Calculated properties

[r²SCAN with HSE06 band edges] monoclinic Al4Y2Sr6O15 (C2), strontium-on-yttrium antisite defect (remark: further charges may be stable): number of unpaired electrons in the +1 charge state = 0.00, number of unpaired electrons in the 0 charge state = 1, number of unpaired electrons in the -1 charge state = 0.00
[r²SCAN with HSE06 band edges] half-Heusler hafnium nickel tin, hafnium vacancy defect (remark: further charges may be stable): number of unpaired electrons in the 0 charge state = 2, number of unpaired electrons in the -1 charge state = 3, number of unpaired electrons in the -2 charge state = 2
[r²SCAN with HSE06 band edges] monoclinic sodium hexafluoroscandate (P2_1/c), interstitial fluorine: number of unpaired electrons in the +1 charge state = 0.00, number of unpaired electrons in the 0 charge state = 1, number of unpaired electrons in the -1 charge state = 0.00
[r²SCAN with HSE06 band edges] monoclinic Ca4SrO5 (C2/m), interstitial strontium (remark: further charges may be stable): number of unpaired electrons in the +2 charge state = 0.00, number of unpaired electrons in the +1 charge state = 1, number of unpaired electrons in the 0 charge state = 0.00
[r²SCAN with HSE06 band edges] rhombohedral PtZnSr3O6 (R-3c), zinc vacancy defect (remark: further charges may be stable): number of unpaired electrons in the 0 charge state = 2, number of unpaired electrons in the -1 charge state = 1, number of unpaired electrons in the -2 charge state = 0.00
[r²SCAN with HSE06 band edges] rhombohedral Zn5Se4S (R3m), zinc vacancy defect, site 3a at 0 0 0.2 (remark: further charges may be stable): number of unpaired electrons in the +2 charge state = 0.00, number of unpaired electrons in the -1 charge state = 1, number of unpaired electrons in the -2 charge state = 0.00
[r²SCAN with HSE06 band edges] perovskite potassium magnesium fluoride (Pm-3m), interstitial hydrogen atom: number of unpaired electrons in the +1 charge state = 0.00, number of unpaired electrons in the 0 charge state = 1, number of unpaired electrons in the -1 charge state = 0.00
[r²SCAN with HSE06 band edges] β-zinc diphosphide, substitutional germanium impurity at the phosphorus site, site 4e at 0.08 0.74 0.89 (remark: further charges may be stable): number of unpaired electrons in the 0 charge state = 1, number of unpaired electrons in the -1 charge state = 0.00
[r²SCAN with HSE06 band edges] monoclinic Li6HoB3O9 (P2_1/c), lithium vacancy defect, site 4e at 0.43 0.0 0.32 (remark: further charges may be stable): number of unpaired electrons in the 0 charge state = 1, number of unpaired electrons in the -1 charge state = 0.00
[r²SCAN with HSE06 band edges] cubic Mg4P6N12S (I-43m), nitrogen vacancy defect: number of unpaired electrons in the +3 charge state = 0.00, number of unpaired electrons in the +1 charge state = 0.00, number of unpaired electrons in the 0 charge state = 1, number of unpaired electrons in the -1 charge state = 0.00, number of unpaired electrons in the -2 charge state = 1
[r²SCAN with HSE06 band edges] orthorhombic-I HfO2 (Pbca), Ta on Hf's site: number of unpaired electrons in the +1 charge state = 0.00, number of unpaired electrons in the 0 charge state = 1, number of unpaired electrons in the -1 charge state = 2
[r²SCAN with HSE06 band edges] monoclinic HfAs8O18 (C2/c), substitutional nitrogen impurity at the oxygen site, site 8f at 0.05 0.46 0.15: number of unpaired electrons in the +1 charge state = 0.00, number of unpaired electrons in the 0 charge state = 1, number of unpaired electrons in the -1 charge state = 0.00
[r²SCAN with HSE06 band edges] trigonal MgCa2BaSi2O8 (P-3), magnesium vacancy defect: number of unpaired electrons in the -1 charge state = 1, number of unpaired electrons in the -2 charge state = 0.00